{"formula": "Hf7ZrO16", "sg": "P-1", "case": "Nb on Zr's site", "xc": "r²SCAN with HSE06 band edges", "luminescence band width at 300 K for capture of a hole by the defect with charge 0 [eV]": 0.60}
{"formula": "Zn8TeSe7", "sg": "F-43m", "case": "Se on Zn's site, site 16e at 0.13 0.13 0.13", "xc": "r²SCAN with HSE06 band edges", "emission bandwidth at 300 K for electron capture by a center of charge +1 [eV]": 0.38}
{"formula": "SrHfO3", "sg": "Pnma", "case": "Nb on Hf's site", "xc": "DD-RSH-CAM", "luminescence band width at 300 K for capture of a hole by the defect with charge 0 [eV]": 0.76}
{"formula": "α-Ga4GeO8", "sg": "C2/m", "case": "Cr on Ga's site, site 4i at 0.24 0 0.64", "xc": "HSE06", "emission bandwidth at 300 K for electron capture by a center of charge +1 [eV]": 0.71}
{"formula": "baghdadite (Ca3ZrSi2O9)", "case": "Ho dopant on a Ca site (Ho_Ca), Wyckoff 4e, x = 0.12, y = 0.17, z = 0.09", "xc": "r²SCAN with HSE06 band edges", "remark": "further charges may be stable", "luminescence band width at 300 K for capture of a hole by the defect with charge 0 [eV]": 0.73}
{"formula": "Ba2Zr7O16", "sg": "R-3", "case": "interstitial Zr", "xc": "r²SCAN with HSE06 band edges", "remark": "further charges may be stable", "luminescence band width at 300 K for capture of a hole by the defect with charge +3 [eV]": 0.65}
{"formula": "CaSi(BO3)2", "sg": "R-3", "case": "antisite Si on the B sublattice (Si_B)", "xc": "r²SCAN with HSE06 band edges", "luminescence band width at 300 K for capture of a hole by the defect with charge -1 [eV]": 0.89}
{"formula": "tricalcium tungstate", "sg": "R-3", "case": "H interstitial defect (H_i)", "xc": "r²SCAN with HSE06 band edges", "luminescence band width at 300 K for capture of a hole by the defect with charge 0 [eV]": 0.71}
{"formula": "Zn2TaN3", "sg": "Cmc2_1", "case": "N vacancy (V_N), Wyck. 8b, frac. coords. 0.16 0.17 0.38", "xc": "r²SCAN with HSE06 band edges", "luminescence band width at 300 K for capture of a hole by the defect with charge 0 [eV]": 0.41}
{"formula": "orthorhombic aluminium molybdate", "case": "H interstitial defect (H_i)", "xc": "r²SCAN with HSE06 band edges", "luminescence band width at 300 K for capture of a hole by the defect with charge 0 [eV]": 0.76}
{"formula": "Ba3Lu4O9", "sg": "R3", "case": "Cl dopant on an O site (Cl_O), Wyck. 9b, frac. coords. 0.11 0.76 0.47", "xc": "HSE06", "remark": "further charges may be stable", "luminescence band width at 300 K for capture of a hole by the defect with charge 0 [eV]": 0.53}
{"formula": "BaTi4O9", "sg": "Pmmn", "case": "interstitial Ti", "xc": "r²SCAN with HSE06 band edges", "remark": "further charges may be stable", "luminescence band width at 300 K for capture of a hole by the defect with charge +3 [eV]": 0.63}